Calculated properties

| crystal | symmetry | case | method | remark | result | observed |
|---|---|---|---|---|---|---|
| Bi4GeTe6S | P-3m1 | - | r2SCAN+rVV10 | - | phonon entropy at 50 K 120 J/(mol K); phonon entropy at 100 K 272 J/(mol K); phonon entropy at 200 K 463 J/(mol K); phonon entropy at 298 K 580 J/(mol K); phonon entropy at 600 K 786 J/(mol K); phonon entropy at 1000 K 938 J/(mol K) | - |
| Mg<sub>2</sub>Sc<sub>3</sub>Zr<sub>3</sub> | Immm, No. 71 | - | r2SCAN | - | E_above_hull 47 meV atom⁻¹; cohesive energy of the solid 4.06 eV/atom; DOS at the Fermi level 0.60 per eV per atom; γ<sub>bare</sub> 11.28 mJ/(mol K²); D<sub>calc</sub> 4.04 g/cm^3 | - |
| AlCu<sub>2</sub>GaS<sub>2</sub>Se<sub>2</sub> | C2, No. 5 | - | r2SCAN | - | isochoric molar heat capacity at 50 K 54.4 J/(mol K); isochoric molar heat capacity at 100 K 110.4 J/(mol K); isochoric molar heat capacity at 200 K 163.2 J/(mol K); isochoric molar heat capacity at 298 K 180.8 J/(mol K); isochoric molar heat capacity at 600 K 194.4 J/(mol K); isochoric molar heat capacity at 1000 K 197.6 J/(mol K) | - |
| AlPd<sub>4</sub> | I4/m, No. 87 | - | PBEsol+DMFT | - | coefficient of the T-linear term in the electronic heat capacity 3.875 mJ/(mol K²) | - |
| AsGe | R3m, No. 160 | - | r2SCAN+rVV10 | - | E_above_hull 20 meV atom⁻¹; cohesive energy of the solid 3.60 eV/atom; DOS at the Fermi level 0.02 per eV per atom; γ<sub>bare</sub> 0.10 mJ/(mol K²); D<sub>calc</sub> 5.08 g/cm^3 | AsGe (tetragonal high-pressure phase (distorted NaCl), quenched, I4mm): density = 6.1 g/cm³ (X-ray density) |
| CoSiZr | Pnma, No. 62 | - | PBEsol+DMFT | - | coefficient of the T-linear term in the electronic heat capacity 5.667 mJ/(mol K²) | - |
| CaMg7V8O16 | P-1 | - | a learned potential, harmonic, at constant volume, without any electrons' part, on a structure that the potential relaxed and DFT didn't | - | lattice specific heat C<sub>v</sub> at 298 K (harmonic phonons, ML potential) 611 J/(mol K) | - |
| SnTe<sub>4</sub>Ti | Cmc2<sub>1</sub>, No. 36 | - | PBEsol+DMFT | - | coefficient of the T-linear term in the electronic heat capacity 0.876 mJ/(mol K²) | - |
| CoPtNiAl | R3m | (11-20) surface, 4.0 Å film | PBEsol+DMFT | - | coefficient of the T-linear term in the electronic heat capacity 78.16 mJ/(mol K²) | - |
| CuRbS<sub>4</sub>Sm<sub>2</sub> | Cmcm, No. 63 | - | r2SCAN | - | isochoric molar heat capacity at 50 K 65.6 J/(mol K); isochoric molar heat capacity at 100 K 127.2 J/(mol K); isochoric molar heat capacity at 200 K 173.6 J/(mol K); isochoric molar heat capacity at 298 K 187.2 J/(mol K); isochoric molar heat capacity at 600 K 196.0 J/(mol K); isochoric molar heat capacity at 1000 K 198.4 J/(mol K) | - |
| amorphous Al–Sr–O (33 at.% Al, 8.8 at.% Sr and 58.2 at.% O) | - | - | r2SCAN+rVV10 | a learned potential made the glass | vibrational entropy at room temperature 1.95 k_B per atom; zero-point vibrational energy 83.5 meV atom⁻¹ | - |
| Zr3Ti2Zn3 | Immm | - | r2SCAN | - | E_above_hull 34 meV atom⁻¹; cohesive energy of the solid 4.06 eV/atom; DOS at the Fermi level 0.57 per eV per atom; γ<sub>bare</sub> 10.80 mJ/(mol K²); D<sub>calc</sub> 6.43 g/cm^3 | - |